- monoclinic CuAlO(AsO₄) in P2₁/c, monoclinic: r²SCAN largest spin moment within a sphere 0.70 μB, best other order less best altermagnet -21 meV per magnetic atom
- monoclinic MnFeP₂ in P2₁/m, monoclinic: r²SCAN largest spin moment within a sphere 2.16 μB
- triclinic Li₄Mn₂Ti₃V₃O₁₆ in P1, triclinic: r2SCAN+U largest spin moment within a sphere 4.14 μB
- tetragonal Co₅GaAl₄ in P4/mmm, tetragonal: r²SCAN largest spin moment within a sphere 0.69 μB
- TlSrLaCuO5 in P4mm: r2SCAN+U largest spin moment within a sphere 0.59 μB
- ScMnZn11 in C2/m: r²SCAN largest spin moment within a sphere 3.55 μB
- orthorhombic ZnNi₂TeO₆ in Pnnm, orthorhombic: r2SCAN+U largest spin moment within a sphere 1.69 μB, best other order less best altermagnet -7.0 meV per magnetic atom